Computed values

* V4AlC2S (space group P-6m2): r2SCAN reflectance at 450 nm 49 %, reflectance at 550 nm 49 %, reflectance at 633 nm 48 %, reflectance at 650 nm 48 %
* tetragonal strontium hafnate, (001) surface plane, HfO2-terminated, with SrO beneath, from the bulk band edges: r2SCAN surface ionization potential (IP) 5.7 eV
* cubic Cu3MoS4 (space group P-43m, no. 215): r2SCAN single-axis rms displacement u_rms (Cu, 0 K) 0.053 Å, single-axis rms displacement u_rms (Mo, 0 K) 0.037 Å, single-axis rms displacement u_rms (S, 0 K) 0.052 Å
* Nb2CAs MAX phase: AM05 a 3.290 Å, lattice parameter c 11.910 Å [measured: a = 3.31, c = 11.9 Å (MAX phase)]
* triclinic C12H16CdN2O10 (space group P-1, no. 2): r2SCAN+rVV10 energy separation ΔE to the next valence band 0.20 eV
* rhombohedral CsRb2Au3Sb2 (space group R-3m, no. 166): PET-OMat-S (machine-learned potential) GH 5.72 GPa, isotropic Young's modulus in the Voigt–Reuss–Hill (VRH) scheme 15.21 GPa, elastic modulus C11 22.06 GPa, elastic modulus C12 7.20 GPa, elastic modulus C13 11.75 GPa, elastic modulus C33 33.93 GPa
* monoclinic Gd7Cu16FeO32 (space group P2, no. 3): r2SCAN+U (remark: the magnetic order is undecided) net magnetization 0.7 μ_B/atom
* trigonal Zr8Ga2C3N3 (space group P-3m1, no. 164): r2SCAN real part of the dielectric constant at a wavelength of 633 nm -2.1, dielectric loss factor ε″ at 633 nm wavelength 23
* amorphous Tm0.9Hf0.1O1.55 on 4H-SiC: r2SCAN with hybrid band edges (remark: a learned potential made the glass; this method failed a lab check: barrier for electrons; 4f levels left out) conduction band offset of Tm0.9Hf0.1O1.55 with respect to 4H-SiC 0.184 eV
* monoclinic La2NiAuZn (space group P2_1/m, no. 11): r2SCAN bulk modulus B 66 GPa
* orthorhombic Bi2GeO5 (space group Cmc2_1, no. 36), neutral bismuth vacancy, Bi-rich: r2SCAN defect formation enthalpy ΔHf 6.2 eV
* monoclinic SrAg3Bi2 (space group C2/m, no. 12): r2SCAN+rVV10 ⟨ε2^inter⟩ (800–2500 nm) 19
* tetragonal CsPb2F5 (space group I4/mmm, no. 139): PBEsol static dielectric constant ε0 18
* Si0.65Al0.23Ba0.12O1.31N0.31 glass: r2SCAN with HSE06's shift (remark: a learned potential made the glass) calculated Eg (Tauc) 5.348 eV, index of refraction at 633 nm 1.652
* KBa3US6 (space group R-3c): r2SCAN+rVV10 absolute value of the spin moment μS at the U site (SOC included) 1.09 μB
* Ge3Si (space group Cmcm), Pb substituting for Ge (next to 4 Ge), 1 in 24: r2SCANh+SOC calculated max. energy gap near EF 0.650 eV, calculated HOMO-LUMO energy gap ΔEHL 0.650 eV
* monoclinic Nb2Se3 (space group P2_1/m, no. 11): r2SCAN 46 component of the elastic stiffness tensor in Voigt notation 12.7 GPa
* film of cubic NaCl (100) on fluorite CaF2 (111): r2SCAN+rVV10 work per unit area to separate the interface into two free surfaces 0.24 J m-2, minimum distance across the interface d_min 2.46 Å, interface dipole barrier 0.37 eV
* P42/mnm MnF2(100) on Pnma Ca3SiO(001): r2SCAN+rVV10 work per unit area to separate the interface into two free surfaces 1.33 J m-2, minimum distance across the interface d_min 2.16 Å, interface dipole barrier 2.43 eV
* rhombohedral Li3CoGa3O8 (space group R-3m, no. 166): HSE06 largest unsigned sphere-projected magnetic moment among cobalt sites 1.04 μB
* monoclinic Na2AgSbCl8 (space group P2/m, no. 10): r2SCAN+rVV10 principal EFG component Vzz at the Sb site 3.98 ×10²¹ V/m², antimony electric field gradient (EFG) asymmetry parameter 0.02, magnitude of e²qQ/h at the Sb site 52.2 MHz, highest zero-field quadrupole resonance frequency of the Sb nuclei 15.7 MHz
* cubic Mn3O2(OH)2 (space group I2_13, no. 199): r2SCAN+U stabilization energy of the most stable spin configuration found, collinear or not, relative to the trial's own configuration 8.3 meV per magnetic atom, energy lowering due to spin noncollinearity with the structure frozen 9.5 meV per magnetic atom, angle between the nearest non-collinear spins 120 deg, energy gain of noncollinear order over the lowest collinear state 8.3 meV per magnetic atom, energy lowering from the most stable planar or collinear to a non-coplanar spin structure 0.0 meV per magnetic atom, energy gain of the most stable spin configuration, collinear or otherwise, over ferromagnetic alignment 87 meV per magnetic atom
* tetragonal Ti2Ni5Cu (space group I4/mmm, no. 139): r2SCAN principal EFG component Vzz at the Ti site -0.47 ×10²¹ V/m², titanium electric field gradient (EFG) asymmetry parameter 0.94, magnitude of e²qQ/h at the Ti site 2.81 MHz, highest zero-field quadrupole resonance frequency of the Ti nuclei 0.545 MHz, principal EFG component Vzz at the Cu site -1.72 ×10²¹ V/m², copper electric field gradient (EFG) asymmetry parameter 0.00
* YBi3O6 (space group R-3): r2SCAN mean atomic volume 17 Å^3/atom